Computed values

Q: What does GGA-PBEsol give for Cu3Au-type NbIr3?
A: The softest optical mode frequency at q = 0 (negative if unstable) is 141.2 cm-1, the mean linear thermal expansivity at 300 K is 5.948 10⁻⁶/K, the mode-averaged Grüneisen parameter at T = 300 K is 2.289, the Cp at 300 K is 97.04 J/(mol K) and the entropy at 298.15 K is 131.80 J/(mol K).

Q: What does PET-OMAD-S (machine-learned potential) give for tetragonal Cd2 Te3 Zn1 [I-4m2]?
A: The softest optical mode frequency at q = 0 (negative if unstable) is 37.83 cm-1, the mean linear thermal expansivity at 300 K is 4.928 10⁻⁶/K, the mode-averaged Grüneisen parameter at T = 300 K is 0.500, the Cp at 300 K is 145.86 J/(mol K) and the entropy at 298.15 K is 271.20 J/(mol K).

Task: estimate the GGA-PBEsol result for Al3PAs2 [I-4m2].
Answer: softest optical mode frequency at q = 0 (negative if unstable) 88.47 cm-1, mean linear thermal expansivity at 300 K 3.567 10⁻⁶/K, mode-averaged Grüneisen parameter at T = 300 K 0.505, Cp at 300 K 129.96 J/(mol K) and entropy at 298.15 K 153.24 J/(mol K)

Task: estimate the GGA-PBEsol result for WC-type MoC.
Answer: softest optical mode frequency at q = 0 (negative if unstable) 547.4 cm-1, mean linear thermal expansivity at 300 K 3.741 10⁻⁶/K, linear thermal expansion coefficient perpendicular to the c axis at 300 K 3.883 10⁻⁶/K, linear thermal expansion coefficient parallel to the c axis at 300 K 3.456 10⁻⁶/K, mode-averaged Grüneisen parameter at T = 300 K 1.472 and Cp at 300 K 34.84 J/(mol K)
In the lab, MoC (hexagonal) shows a linear thermal expansion coefficient of 5.76 10⁻⁶/K. In the lab, MoC (phase not stated) shows a linear thermal expansion coefficient of 5.95 10⁻⁶/K (273 to 1073 K) and a heat capacity of 8.99 cal/(mol K) (298 K).